compound & symmetry & case & method & calculated band gap [eV] \\
\hline
CaMo$_{0.25}$V$_{0.75}$O$_{3}$ & Pnma & chemically disordered alloy & DFT-HSE06 & 0.73 \\